DFT results

Q: What does r2SCAN meta-GGA give for LiSrN (space group P42/mmc)?
A: The electron density of states mass is 0.28 m_e, the effective density of conduction states at 300 K is 3.7e+18 per cm³, the distance to the next conduction band is 1.54 eV, the hole mass is 1.6 m_e, the hole density of states mass is 1.9 m_e and the effective density of valence states at 300 K is 6.4e+19 per cm³.

Task: estimate the r2SCAN meta-GGA result for LiBa2Fe2N3 (space group #15).
Answer: electron density of states mass 6.4 m_e, effective density of conduction states at 300 K 4.1e+20 per cm³, distance to the next conduction band of its spin 0.04 eV, hole mass 0.95 m_e, hole density of states mass 2.1 m_e and effective density of valence states at 300 K 7.4e+19 per cm³

Q: What does r2SCAN+U+rVV10 give for NiOF3 (space group #2)?
A: The electron density of states mass is 11 m_e, the effective density of conduction states at 300 K is 9.6e+20 per cm³, the distance to the next conduction band of its spin is 0.06 eV, the hole mass is 39 m_e, the hole density of states mass is 21 m_e and the effective density of valence states at 300 K is 2.4e+21 per cm³.

Q: What does r2SCAN+rVV10 give for Ba3Th2ZrAs6 (space group C2/m)?
A: The electron density of states mass is 0.62 m_e, the effective density of conduction states at 300 K is 1.2e+19 per cm³, the distance to the next conduction band is 0.62 eV, the hole mass is 0.42 m_e, the hole density of states mass is 0.69 m_e and the effective density of valence states at 300 K is 1.4e+19 per cm³.

Q: What does r2SCAN meta-GGA give for LaTaO4 (space group Cmc21)?
A: The electron density of states mass is 1.8 m_e, the effective density of conduction states at 300 K is 5.8e+19 per cm³, the distance to the next conduction band is 0.00 eV, the hole mass is 3.5 m_e, the hole density of states mass is 11 m_e and the effective density of valence states at 300 K is 8.8e+20 per cm³.

Task: estimate the r2SCAN+U result for Cr2UVO8 (space group #65).
Answer: electron density of states mass 1.1 m_e, effective density of conduction states at 300 K 3e+19 per cm³, distance to the next conduction band of its spin 0.30 eV, distance to the conduction bottom of the other spin 0.46 eV, hole mass 2.1 m_e and hole density of states mass 1.4 m_e

Task: estimate the r2SCAN+rVV10 result for C11H11FN2OS (space group P-1).
Answer: electron density of states mass 4.8 m_e, effective density of conduction states at 300 K 2.6e+20 per cm³, distance to the next conduction band 0.01 eV, hole mass 29 m_e, hole density of states mass 14 m_e and effective density of valence states at 300 K 1.4e+21 per cm³

Task: estimate the r2SCAN+U result for Li3V(PO4)2 (space group #2).
Answer: electron density of states mass 20 m_e, effective density of conduction states at 300 K 2.3e+21 per cm³, distance to the next conduction band of its spin 1.29 eV, hole mass 37 m_e, hole density of states mass 22 m_e and effective density of valence states at 300 K 2.7e+21 per cm³

Q: What does r2SCAN+U give for CdMn(CO3)2 (space group #148)?
A: The electron density of states mass is 1.1 m_e, the effective density of conduction states at 300 K is 2.8e+19 per cm³, the distance to the next conduction band of its spin is 1.05 eV, the hole mass is 6.9 m_e, the hole density of states mass is 12 m_e and the effective density of valence states at 300 K is 1e+21 per cm³.

Task: estimate the r2SCAN+rVV10 result for C14H17NO2S3 (space group #2).
Answer: electron density of states mass 8.5 m_e, effective density of conduction states at 300 K 6.2e+20 per cm³, distance to the next conduction band 0.03 eV, hole mass 15 m_e, hole density of states mass 9.8 m_e and effective density of valence states at 300 K 7.7e+20 per cm³

Q: What does r2SCAN+rVV10 give for BaCaHgP2 (space group #36)?
A: The electron density of states mass is 0.23 m_e, the effective density of conduction states at 300 K is 2.8e+18 per cm³, the distance to the next conduction band is 0.31 eV, the hole mass is 0.34 m_e, the hole density of states mass is 0.42 m_e and the effective density of valence states at 300 K is 6.7e+18 per cm³.

Q: What does r2SCAN meta-GGA give for Sr3VO6 (space group Cmc21)?
A: The electron density of states mass is 11 m_e, the effective density of conduction states at 300 K is 8.7e+20 per cm³, the distance to the next conduction band of its spin is 0.00 eV, the hole mass is 19 m_e, the hole density of states mass is 9.8 m_e and the effective density of valence states at 300 K is 7.6e+20 per cm³.